Computed values

crystal  space group  system  theory  result  measured
ScAl3P4S12Se4  P1  -  PBEsol  onset of strong absorption (10 per μm) 2.656 eV; reflectance at 589 nm 26.29 %; refractive index at 589 nm 3.100; extinction coefficient at 589 nm 0.118; refractive index at 193 nm 2.038; extinction coefficient at 193 nm 1.742  -
Al4CO4  Cmc21  +2.25% shear strain between [010] and [100]  HSE06  onset of strong absorption (10 per μm) 6.327 eV; reflectance at 589 nm 7.229 %; refractive index at 589 nm 1.736; extinction coefficient at 589 nm 0.000; refractive index at 193 nm 2.102; extinction coefficient at 193 nm 0.161  unstrained Al4CO4 (orthorhombic): refractive index 2.01 (at 589 nm, greatest principal value)
C₃H₃BrO₂  Cmc2₁, No. 36  at 4 GPa  DD-r²SCANH  onset of strong absorption (10 per μm) 5.153 eV; reflectance at 589 nm 9.250 %; refractive index at 589 nm 1.874; extinction coefficient at 589 nm 0.000; refractive index at 193 nm 1.394; extinction coefficient at 193 nm 0.525  -
Sr₄Zr₃O₁₀  I4/mmm, No. 139  -  PBEsol  onset of strong absorption (10 per μm) 4.219 eV; reflectance at 589 nm 14.32 %; refractive index at 589 nm 2.218; extinction coefficient at 589 nm 0.000; refractive index at 193 nm 2.271; extinction coefficient at 193 nm 1.468  -
Ba₅Sb₂OSe  P4/mmm, No. 123  on the lattice of Ba5Bi2OSe  HSE06  onset of strong absorption (10 per μm) 2.063 eV; reflectance at 589 nm 27.49 %; refractive index at 589 nm 3.112; extinction coefficient at 589 nm 0.510; refractive index at 193 nm 1.404; extinction coefficient at 193 nm 1.385  -
Au₂GaAsSe₄  I4̄, No. 82  -  HSE06  onset of strong absorption (10 per μm) 1.587 eV; reflectance at 589 nm 34.55 %; refractive index at 589 nm 3.467; extinction coefficient at 589 nm 1.111; refractive index at 193 nm 2.101; extinction coefficient at 193 nm 1.635  -
BeCaO2  I-42d  +1.5% biaxial strain in the (001) plane  DD-PBE0  onset of strong absorption (10 per μm) 8.345 eV; reflectance at 589 nm 7.380 %; refractive index at 589 nm 1.746; extinction coefficient at 589 nm 0.000; refractive index at 193 nm 1.946; extinction coefficient at 193 nm 0.000  -
CSe₂  Cmce, No. 64  -  BEEF-vdW  onset of strong absorption (10 per μm) 2.665 eV; reflectance at 589 nm 20.57 %; refractive index at 589 nm 2.660; extinction coefficient at 589 nm 0.000; refractive index at 193 nm 1.499; extinction coefficient at 193 nm 0.059  -
AuNCO  Pm, No. 6  on the lattice of AgNCO  r²SCAN50  onset of strong absorption (10 per μm) 4.028 eV; reflectance at 589 nm 17.91 %; refractive index at 589 nm 2.468; extinction coefficient at 589 nm 0.000; refractive index at 193 nm 2.564; extinction coefficient at 193 nm 1.645  -
Pb₄GaTaO₈  Cmmm, No. 65  on the lattice of Ba4GaTaO8  PBEsol  onset of strong absorption (10 per μm) 2.770 eV; reflectance at 589 nm 28.16 %; refractive index at 589 nm 3.222; extinction coefficient at 589 nm 0.339; refractive index at 193 nm 1.949; extinction coefficient at 193 nm 2.095  -
BiSeCl  P21/m  -  rev-vdW-DF2  onset of strong absorption (10 per μm) 2.373 eV; reflectance at 589 nm 33.93 %; refractive index at 589 nm 3.780; extinction coefficient at 589 nm 0.189; refractive index at 193 nm 0.664; extinction coefficient at 193 nm 1.321  -
Rb₂NaScCl₆  Fm3̄m, No. 225  on the lattice of Rb2NaAlCl6  HSEsol  onset of strong absorption (10 per μm) 5.836 eV; reflectance at 589 nm 7.114 %; refractive index at 589 nm 1.728; extinction coefficient at 589 nm 0.000; refractive index at 193 nm 1.768; extinction coefficient at 193 nm 0.798  -
CdI2-type SiS₂  P3̄m1, No. 164  -  rev-vdW-DF2  onset of strong absorption (10 per μm) 3.511 eV; reflectance at 589 nm 26.97 %; refractive index at 589 nm 3.160; extinction coefficient at 589 nm 0.042; refractive index at 193 nm 2.938; extinction coefficient at 193 nm 2.801  -
B2AsP  P-4m2  3 + 3 superlattice  MGGAC  onset of strong absorption (10 per μm) 4.145 eV; reflectance at 589 nm 24.54 %; refractive index at 589 nm 2.963; extinction coefficient at 589 nm 0.001; refractive index at 193 nm 5.073; extinction coefficient at 193 nm 2.878  -
MoSiGe  P3₂12, No. 153  -  HSE03  onset of strong absorption (10 per μm) 1.325 eV; reflectance at 589 nm 55.90 %; refractive index at 193 nm 2.672; extinction coefficient at 193 nm 3.712  -
Cs₆BiSbSe₆  R3m, No. 160  -  TASK  onset of strong absorption (10 per μm) 3.382 eV; reflectance at 589 nm 11.77 %; refractive index at 589 nm 2.045; extinction coefficient at 589 nm 0.000; refractive index at 193 nm 2.265; extinction coefficient at 193 nm 0.923  -
In₂S₃  R3̄m, No. 166  -  revM11  onset of strong absorption (10 per μm) 6.860 eV; reflectance at 589 nm 11.83 %; refractive index at 589 nm 2.049; extinction coefficient at 589 nm 0.000; refractive index at 193 nm 2.473; extinction coefficient at 193 nm 0.001  In2S3 (γ, P-3m1): refractive index 3.06 (300 K, As-doped)
In₂GaAlN₄  Amm2, No. 38  -  B3PW91  onset of strong absorption (10 per μm) 3.260 eV; reflectance at 589 nm 18.03 %; refractive index at 589 nm 2.476; extinction coefficient at 589 nm 0.003; refractive index at 193 nm 2.614; extinction coefficient at 193 nm 0.740  -
SiSSe  P2₁/c, No. 14  -1% uniaxial strain along [001]  rev-vdW-DF2  onset of strong absorption (10 per μm) 3.214 eV; reflectance at 589 nm 21.82 %; refractive index at 589 nm 2.753; extinction coefficient at 589 nm 0.000; refractive index at 193 nm 2.386; extinction coefficient at 193 nm 1.820  -
zinc-blende MgSe  F4̄3m, No. 216  -  mBJ  onset of strong absorption (10 per μm) 5.048 eV; reflectance at 589 nm 12.12 %; refractive index at 589 nm 2.068; extinction coefficient at 589 nm 0.000; refractive index at 193 nm 2.906; extinction coefficient at 193 nm 1.871  MgSe (rock salt, Fm-3m): refractive index 2.44 (at 589 nm)
MgLi₂SiS₄  I4̄2m, No. 121  -  HSEsol  onset of strong absorption (10 per μm) 5.235 eV; reflectance at 589 nm 12.40 %; refractive index at 589 nm 2.087; extinction coefficient at 589 nm 0.000; refractive index at 193 nm 3.114; extinction coefficient at 193 nm 0.956  -
CaHfNb₂O₈  I4̄m2, No. 119  -  HSE06  onset of strong absorption (10 per μm) 6.004 eV; reflectance at 589 nm 10.83 %; refractive index at 589 nm 1.981; extinction coefficient at 589 nm 0.000; refractive index at 193 nm 2.809; extinction coefficient at 193 nm 0.408  -
PF₃  Ama2, No. 40  -  rev-vdW-DF2  onset of strong absorption (10 per μm) 5.887 eV; reflectance at 589 nm 4.156 %; refractive index at 589 nm 1.512; extinction coefficient at 589 nm 0.000; refractive index at 193 nm 1.750; extinction coefficient at 193 nm 1.004  -
SbGaCl6  C2  -  rev-vdW-DF2  onset of strong absorption (10 per μm) 3.330 eV; reflectance at 589 nm 16.75 %; refractive index at 589 nm 2.386; extinction coefficient at 589 nm 0.000; refractive index at 193 nm 1.165; extinction coefficient at 193 nm 1.248  -